Computed values

We ran r2SCAN+rVV10 on Na3Sr2EuSb2As (Amm2) and found that its modulus of the Eu atomic spin moment with SO coupling is 6.88 Bohr magnetons and its total spin moment (SOC included) is 6.98 μB per formula unit. We ran r2SCAN with HSE06 band edges on O on F's site in Ag3HfF7 (Cm) (site 4b at 0.36 0.19 0.86, in the growth that favours it most) and found that its defect formation energy at mid-gap is 1.74 eV.